Simulation summary

According to LDA, HfTiGe2 (space group Amm2) has a volume of the conventional unit cell of 131.6 Å³ and a number of formula units Z of 2.
According to optPBE-vdW, trigonal SZr2 (space group P-3m1, No. 164) has a volume of the conventional unit cell (Z = 1) of 61.64 Å³.
According to r²SCAN, cubic KNb2O6Sr (space group Fm-3m, No. 225) has a volume of the conventional unit cell of 517.6 Å³ and a number of atoms in the cell of 40.
At the GGA-PBE level, tetragonal Co3FeMnNi3 (space group P4mm, No. 99) shows a volume of the conventional unit cell of 89.70 Å³ and a number of atoms in the cell of 8.
At the GGA-PBE level, CsO3Cl (space group Pmn21) shows a volume of the conventional unit cell of 212.9 Å³ and a number of formula units Z of 2.
At the r²SCAN level, tetragonal Br2Ca3Fe2O5 (space group I4/mmm, No. 139) shows a volume of the conventional unit cell (Z = 2) of 384.1 Å³.
At the r²SCAN level, orthorhombic CdNaSb (space group Pnma, No. 62) shows a volume of the conventional unit cell (12 atoms) of 323.0 Å³ and a volume per atom of 26.92 Å³.
According to r²SCAN, ErPt (space group Pnma) has a volume of the conventional unit cell (8 atoms) of 172.6 Å³.
At the PET-OMat-S (machine-learned potential) level, tetragonal AsGa3Sb2 (space group P-4m2, No. 115) shows a volume of the conventional unit cell (Z = 2) of 334.5 Å³.
At the r²SCAN level, monoclinic Ba2Si3O8 (dibarium trisilicate) (space group P2_1, No. 4) shows a volume of the conventional unit cell (52 atoms) of 817.4 Å³.
According to MACE-MPA-0 (machine-learned potential), rhombohedral Hf2NbO8Zr (space group R3m, No. 160) has a volume of the conventional unit cell (hexagonal axes, Z = 3) of 393.8 Å³.
According to r²SCAN, rhombohedral Be2C3W2 (space group R-3m, No. 166) has a volume of the conventional unit cell (hexagonal axes) of 182.3 Å³ and a number of formula units Z of 3.
According to GGA-PBEsol, monoclinic KNa8O3S9V3 (space group Cc, No. 9) has a volume of the conventional unit cell of 2066 Å³ and a number of formula units Z of 4.
According to r²SCAN+rVV10, K2AgFeI6 (space group P21/c) has a volume of the conventional unit cell (Z = 2) of 687.8 Å³.
At the revPBE level, cubic Hf3N4Zr (space group Pm-3m, No. 221) shows a volume of the conventional unit cell of 95.34 Å³ and a number of formula units Z of 1.
According to LDA, willemite-II silicon nitride (space group I-43d, No. 220) has a volume of the conventional unit cell (28 atoms) of 265.0 Å³.
According to HSE06, tetragonal CaNb2O8Ti (space group I-4m2, No. 119) has a volume of the conventional unit cell of 310.5 Å³ and a number of atoms in the cell of 24.
At the vdW-DF3-opt2 level, In6O3N2 (space group C2/m) shows a volume of the conventional unit cell of 338.7 Å³, a number of atoms in the cell of 22 and a volume per atom of 15.40 Å³.
At the optPBE-vdW level, KAg2PS4 (space group I-42m) shows a volume of the conventional unit cell of 373.1 Å³ and a number of formula units Z of 2.
According to MACE-MPA-0 (machine-learned potential), orthorhombic HgPb2S3 (space group Immm, No. 71) has a volume of the conventional unit cell (Z = 2) of 302.3 Å³.
At the SevenNet-0 (machine-learned potential) level, tetragonal Al2NiPt (space group I4/mmm, No. 139) shows a volume of the conventional unit cell (16 atoms) of 214.8 Å³ and a volume per atom of 13.42 Å³.
At the r²SCAN level, KMg5Sn2 (space group Immm) shows a volume of the conventional unit cell of 437.9 Å³ and a number of formula units Z of 2.
According to rev-vdW-DF2, orthorhombic BS (boron monosulfide) (space group Fmm2, No. 42) has a volume of the conventional unit cell (16 atoms) of 221.4 Å³.
At the HSE06 level, cubic BiInNb6 (space group Pm-3, No. 200) shows a volume of the conventional unit cell of 150.0 Å³ and a number of atoms in the cell of 8.
According to GFN1-xTB (tight binding), orthorhombic Al2As5Ga4P (space group Pmm2, No. 25) has a volume of the conventional unit cell of 275.3 Å³, a number of formula units Z of 1 and a volume per atom of 22.95 Å³.
At the r²SCAN level, cubic ZrAs (zirconium monoarsenide) (space group Fm-3m, No. 225) shows a volume of the conventional unit cell (Z = 4) of 162.7 Å³ and a volume per atom of 20.34 Å³.
According to r²SCAN, zincblende beryllium telluride has a volume of the conventional unit cell (8 atoms) of 181.2 Å³.
According to HSE06, PbTi2SnO6 (space group Fm-3m) has a volume of the conventional unit cell (Z = 4) of 479.7 Å³.
According to r²SCAN, rhombohedral C5CrMoSi3 (space group R3m, No. 160) has a volume of the conventional unit cell (hexagonal axes) of 333.0 Å³ and a number of atoms in the cell of 30.
At the r²SCAN level, Ti4Al3C6 (space group P63/mmc) shows a volume of the conventional unit cell of 274.8 Å³, a number of formula units Z of 2 and a volume per atom of 10.57 Å³.
According to PET-OMAD-S (machine-learned potential), orthorhombic MoRu12V3 (space group Imm2, No. 44) has a volume of the conventional unit cell (Z = 2) of 426.4 Å³ and a volume per atom of 13.33 Å³.
According to r²SCAN, cubic Fe7Ge (space group Im-3m, No. 229) has a volume of the conventional unit cell of 190.4 Å³ and a number of formula units Z of 2.